[r2SCAN meta-GGA] tetragonal Ag2InS4Sc (I-4, no. 82): hole mass (in the ab plane) = 3.7 m_e, hole mass (along c) = 2.5 m_e
[r2SCAN+rVV10] SbS8Cl3 (P-1): hole mass (at 13° from [01−1]) = 0.95 m_e, hole mass (at 26° from [011]) = 6.2 m_e, hole mass (at 4° from the normal to the bc plane) = 20 m_e
[r2SCAN meta-GGA] Na2BeSiS4 (I-4): hole mass (in the ab plane) = 1.4 m_e, hole mass (along c) = 0.77 m_e
[r2SCAN+rVV10] monoclinic ordered Zr0.5Ti0.5S2 (C2/m, no. 12): hole mass (normal to the bc plane) = 0.28 m_e, hole mass (along b) = 2.3 m_e, hole mass (along c) = 2.3 m_e
[r2SCAN meta-GGA] tetragonal K2O4U (I4/mmm, no. 139): hole mass (in the ab plane) = 4.1 m_e, hole mass (along c) = 30 m_e
[r2SCAN meta-GGA] α-AlCaF5: hole mass (at 10° from the normal to the bc plane) = 5.6 m_e, hole mass (along b) = 8.3 m_e, hole mass (at 10° from c) = 28 m_e
[r2SCAN meta-GGA] tetragonal GeO2 (I41/amd, no. 141): hole mass (in the ab plane) = 2.2 m_e, hole mass (along c) = 6.7 m_e
[r2SCAN+U] SrCaCo(PO4)2 (P-1): hole mass (at 14° from b) = 36 m_e
[r2SCAN meta-GGA] Ba3Ta2O8 (R-3m): hole mass (in the ab plane) = 5.1 m_e, hole mass (along c) = 3.5 m_e
[r2SCAN meta-GGA] monoclinic Co3MgSb3V2 (Cc, no. 9): hole mass (at 6° from c) = 1.6 m_e, hole mass (at 6° from the normal to the bc plane) = 8.6 m_e, hole mass (along b) = 10 m_e
[r2SCAN+rVV10] orthorhombic ClH3K4 (Cmmm, no. 65): hole mass (along b) = 2.7 m_e, hole mass (along c) = 2.9 m_e, hole mass (along a) = 3.6 m_e
[r2SCAN+rVV10] monoclinic PuRbSe3Tl (P21/m, no. 11): hole mass (at 4° from [101]) = 2.7 m_e, hole mass (along b) = 3.7 m_e, hole mass (at 16° from [10−1]) = 20 m_e
[r2SCAN+rVV10] orthorhombic BaPRbS4 (Pnma, no. 62): hole mass (along b) = 0.56 m_e, hole mass (along a) = 2.2 m_e, hole mass (along c) = 9.9 m_e
[r2SCAN meta-GGA] AcAgOSe (P4/nmm): hole mass (in the ab plane) = 0.56 m_e, hole mass (along c) = 1.7 m_e
[r2SCAN+rVV10] monoclinic C12H12ClNO5 (P21, no. 4): hole mass (at 19° from a) = 23 m_e
[r2SCAN+rVV10] triclinic C26H34Ag2N10O6 (P-1, no. 2): hole mass (at 3° from [1−10]) = 27 m_e
[r2SCAN+rVV10] orthorhombic C2H5O5P (P212121, no. 19): hole mass (along c) = 23 m_e, hole mass (along b) = 47 m_e
[r2SCAN+rVV10] monoclinic KPo2Sb (C2/c, no. 15): hole mass (at 11° from the normal to the ab plane) = 0.45 m_e, hole mass (at 11° from a) = 0.86 m_e, hole mass (along b) = 6.3 m_e
[r2SCAN meta-GGA] triclinic Ga2NiSe4 (P1, no. 1): hole mass (at 17° from the normal to the bc plane) = 1.6 m_e, hole mass (at 5° from [111]) = 2.0 m_e, hole mass (at 26° from [01−1]) = 2.4 m_e
[r2SCAN+rVV10] orthorhombic Cl4RbTl3 (Cmmm, no. 65): hole mass (along b) = 0.48 m_e, hole mass (along c) = 0.49 m_e, hole mass (along a) = 0.49 m_e
[r2SCAN+rVV10] wurtzite CdS (P63mc, no. 186): hole mass (in the ab plane) = 1.1 m_e, hole mass (along c) = 1.4 m_e; vs expt.: hole mass = 0.7 m_e (in the basal plane), hole mass = 0.81 m_e (wurtzite, along c, B valence band)
[r2SCAN+U+rVV10] triclinic Au2F8Mn (P-1, no. 2): hole mass (at 5° from [01−1]) = 5.3 m_e, hole mass (at 13° from a) = 15 m_e
[r2SCAN meta-GGA] tetragonal CuKNa4O2S (P4/mmm, no. 123): hole mass (in the ab plane) = 16 m_e, hole mass (along c) = 6.8 m_e
[r2SCAN+rVV10] tetragonal AlBiCu2Se4 (I-42m, no. 121): hole mass (in the ab plane) = 0.51 m_e, hole mass (along c) = 3.7 m_e
[r2SCAN+rVV10] monoclinic CsPSe4Sr (P21/m, no. 11): hole mass (along b) = 0.45 m_e, hole mass (along a) = 4.8 m_e, hole mass (normal to the ab plane) = 32 m_e
[r2SCAN meta-GGA] triclinic BiO5PPb (P-1, no. 2): hole mass (at 19° from [1−1−1]) = 1.8 m_e, hole mass (at 19° from c) = 4.4 m_e, hole mass (at 22° from [111]) = 8.5 m_e
[r2SCAN+rVV10] monoclinic Br3CuSn (C2/m, no. 12): hole mass (along b) = 3.0 m_e, hole mass (normal to the ab plane) = 14 m_e, hole mass (along a) = 19 m_e
[r2SCAN meta-GGA] trigonal CeCs2F6 (P-3m1, no. 164): hole mass (in the ab plane) = 8.8 m_e, hole mass (along c) = 7.0 m_e
[r2SCAN meta-GGA] RbSc3O5 (Pnma): hole mass (along b) = 2.9 m_e, hole mass (along c) = 4.5 m_e, hole mass (along a) = 9.9 m_e
[r2SCAN meta-GGA] monoclinic CGaN5Sr4 (P21/c, no. 14): hole mass (along c) = 0.75 m_e, hole mass (along b) = 0.79 m_e
[r2SCAN meta-GGA] monoclinic CaGeMg3N4 (Cm, no. 8): hole mass (along b) = 0.46 m_e, hole mass (at 2° from a) = 3.8 m_e
[r2SCAN+U] monoclinic Ba3CaMo2O9 (C2, no. 5): hole mass (along b) = 2.2 m_e, hole mass (along c) = 3.2 m_e, hole mass (along a) = 11 m_e